(MgO)<sub>0.659</sub>(Al<sub>2</sub>O<sub>3</sub>)<sub>0.22</sub>(SiO<sub>2</sub>)<sub>0.122</sub> glass
functional: r²SCAN
remark: a learned potential made the glass
calculated bandgap with tail states: 3.839 eV

amorphous Al47Si42Ta11 oxynitride with 14% N
functional: HSE
remark: a learned potential made the glass
calculated bandgap with tail states: 4.325 eV

(SiO<sub>2</sub>)<sub>0.901</sub>(Sc<sub>2</sub>O<sub>3</sub>)<sub>0.099</sub> glass
functional: HSE
remark: a learned potential made the glass
calculated bandgap with tail states: 5.779 eV

Al<sub>0.61</sub>Si<sub>0.39</sub>O<sub>1.362</sub>N<sub>0.222</sub> glass
functional: HSE
remark: a learned potential made the glass
calculated bandgap with tail states: 4.559 eV

(Al<sub>2</sub>O<sub>3</sub>)<sub>0.515</sub>(SiO<sub>2</sub>)<sub>0.394</sub>(TiO<sub>2</sub>)<sub>0.091</sub> glass
functional: r²SCAN
remark: a learned potential made the glass
calculated bandgap with tail states: 2.989 eV

(Al<sub>2</sub>O<sub>3</sub>)<sub>0.562</sub>(SiO<sub>2</sub>)<sub>0.438</sub> glass
functional: HSE
remark: a learned potential made the glass
calculated bandgap with tail states: 5.497 eV

(SiO<sub>2</sub>)<sub>0.634</sub>(Al<sub>2</sub>O<sub>3</sub>)<sub>0.242</sub>(TiO<sub>2</sub>)<sub>0.124</sub> glass
functional: HSE
remark: a learned potential made the glass
calculated bandgap with tail states: 4.260 eV

(SiO<sub>2</sub>)<sub>0.64</sub>(MgO)<sub>0.36</sub> glass
functional: r²SCAN
remark: a learned potential made the glass
calculated bandgap with tail states: 4.522 eV

Si<sub>0.43</sub>Y<sub>0.3</sub>Al<sub>0.27</sub>O<sub>0.858</sub>N<sub>0.572</sub> glass
functional: HSE
remark: a learned potential made the glass
calculated bandgap with tail states: 4.143 eV

Si<sub>0.95</sub>Y<sub>0.05</sub>O<sub>1.34</sub>N<sub>0.423</sub> glass
functional: r²SCAN
remark: a learned potential made the glass
calculated bandgap with tail states: 3.883 eV

amorphous Si56Al32Sr12 oxide
functional: HSE
remark: a learned potential made the glass
calculated bandgap with tail states: 5.549 eV